| compound | space group | functional | result |
|---|---|---|---|
| NaScZrS4 | P21/m | r²SCAN | cell volume (14 atoms) 319.1 Å³; volume per atom 22.79 Å³ |
| RbLiTa2O6 | Amm2 | MACE-MPA-0+D3(BJ) (machine-learned potential) | cell volume 258.8 Å³; number of formula units Z 2 |
| Al2GeI8 | C2/m | r2SCAN+rVV10 | cell volume (Z = 2) 880.2 Å³; volume per atom 40.01 Å³ |
| K3Sc3SnSe8 | R-3m | r2SCAN+rVV10 | cell volume (hexagonal axes) 1228 Å³; number of atoms in the cell 45 |